Calculated properties

crystal & space group & functional & remark & result \\
\hline
InGa5P4As2 & P1 & PBEsol & - & unit cell volume (12 atoms) 260.9 Å³ \\
Tm2Co6Ge3 & P-62m & PBE & - & unit-cell volume 163.5 Å³; number of formula units Z 1 \\
Yb2ScInO & P4/mmm & HSEsol & - & conventional cell volume 101.5 Å³; number of atoms in the cell 5 \\
YTiHfIr2 & I-4m2 & PBEsol & - & volume of the unit cell 200.3 Å³; number of atoms in the cell 10 \\
V2MoCr & P4/mmm & SevenNet-0 (machine-learned potential) & - & volume of the unit cell 53.83 Å³; number of formula units Z 1; volume per atom 13.46 Å³ \\
YPt4Be4 & P4/nmm & PBEsol & - & unit-cell volume (Z = 2) 238.1 Å³ \\
InTl2GaSe4 & P2/m & PBEsol & - & unit cell volume 200.6 Å³; number of formula units Z 1 \\
Ag2S & Fd-3m & r2SCAN+rVV10 & - & unit-cell volume (96 atoms) 1759 Å³; volume per atom 18.32 Å³ \\
L12 PtCu3 & - & PBEsol & - & unit cell volume 49.16 Å³; number of atoms in the cell 4 \\
2H-LiTaS2 & P63/mmc & r2SCAN & - & cell volume V (Z = 2) 126.0 Å³ \\
RhNiAgAl3 & Amm2 & MACE-MPA-0 (machine-learned potential) & - & volume of the conventional unit cell (Z = 2) 167.0 Å³; volume per atom 13.92 Å³ \\
NaMgScTeO6 & P21 & r2SCAN & - & unit-cell volume 218.2 Å³; number of formula units Z 2 \\
MoPt3 & P63/mmc & HSE06 & - & volume of the unit cell 120.4 Å³; number of atoms in the cell 8; volume per atom 15.05 Å³ \\
GaAs & Cmcm & PET-MAD-S 1.6 (machine-learned potential) & doubtful & cell volume V (24 atoms) 466.0 Å³ \\
MgAgBi & P63mc & vdW-DF-cx+U & - & conventional cell volume (6 atoms) 146.0 Å³; volume per atom 24.33 Å³ \\
Nb2TaMo & Pmmm & PBEsol & - & conventional cell volume (Z = 1) 67.52 Å³ \\